formula	symmetry	method	remark	result
orthorhombic Ba₃Be₄Si₄B₄O₂₁	Pmn2₁, orthorhombic	r2SCAN	-	unit cell volume 742.3 Å³; number of atoms in the cell 72; volume per atom 10.31 Å³
tetragonal SrGa₂Al₂	P4/nmm, tetragonal	r2SCAN	-	unit cell volume (Z = 2) 212.2 Å³
Pb3Sn3Se4Te2	C2/m	PBEsol	-	unit cell volume 697.1 Å³; number of formula units Z 2; volume per atom 29.05 Å³
monoclinic NaCa₄AlAs₄	Cm, monoclinic	HSE06	-	unit cell volume (20 atoms) 530.8 Å³
monoclinic Mg₂NiCl₆	C2/m, monoclinic	r²SCAN+U+rVV10	-	unit cell volume 384.5 Å³; number of formula units Z 2
hexagonal TlMo₃Se₃	P6₃/m, hexagonal	r2SCAN	-	unit cell volume 325.1 Å³; number of atoms in the cell 14
Be2TeSe	Cm	GFN1-xTB (tight binding)	-	unit cell volume 462.0 Å³; number of formula units Z 6
monoclinic Ag₄Au₅Cu	P2/m, monoclinic	PET-OMat-S (machine-learned potential)	-	unit cell volume (Z = 1) 172.9 Å³; volume per atom 17.29 Å³
rhombohedral HfW₂Si₂C₅	R3m, rhombohedral	PBEsol	-	unit cell volume (hexagonal axes, 30 atoms) 369.2 Å³
K2GeBr6	I4/m	PET-OMat-S+D3(BJ) (machine-learned potential)	-	unit cell volume 550.2 Å³; number of formula units Z 2
cubic Cs₂TlBiBr₆	Fm-3m, cubic	PBE	-	unit cell volume 1769 Å³; number of atoms in the cell 40
CsCl-type nitinol	-	r2SCAN	-	unit cell volume (2 atoms) 26.80 Å³; volume per atom 13.40 Å³
monoclinic CoPt₂Ni₃	C2/m, monoclinic	PBE	-	unit cell volume 152.8 Å³; number of formula units Z 2
orthorhombic Be₄Ti₂O₇	Cmc2₁, orthorhombic	r2SCAN	-	unit cell volume 449.8 Å³; number of formula units Z 4
tetragonal Sr₂VO₄	I4/mmm, tetragonal	r²SCAN+U	-	unit cell volume 370.2 Å³; number of atoms in the cell 28; volume per atom 13.22 Å³
Sc4Pd3PtSb4	P-43m	MACE-MPA-0 (machine-learned potential)	-	unit cell volume (Z = 1) 258.5 Å³
tetragonal Ga₇NP₆	I-4m2, tetragonal	r²SCAN+rVV10	-	unit cell volume 521.1 Å³; number of atoms in the cell 28; volume per atom 18.61 Å³
orthorhombic Hf₂ZnN	Cmcm, orthorhombic	r2SCAN	-	unit cell volume (Z = 4) 238.9 Å³; volume per atom 14.93 Å³
AgGeSb2	R-3m	r²SCAN+rVV10	-	unit cell volume (hexagonal axes) 615.1 Å³; number of formula units Z 6; volume per atom 25.63 Å³
NbRe	Cmmm	mBEEF	-	unit cell volume (Z = 2) 62.48 Å³
Sr2La2Ag2Se5S	C2/m	r2SCAN	-	unit cell volume (24 atoms) 664.6 Å³
monoclinic CdI₃	C2, monoclinic	PET-OMat-S+D3(BJ) (machine-learned potential)	doubtful: it relaxed to a cell whose proportions differ from the given one's by over 8%	unit cell volume 648.9 Å³; number of formula units Z 4
diamond cubic silicon	-	PBEsol	-	unit cell volume 160.6 Å³; number of atoms in the cell 8
cubic niobium disilicide (NbSi₂)	Fm-3m, cubic	PBEsol	-	unit cell volume (Z = 4) 214.3 Å³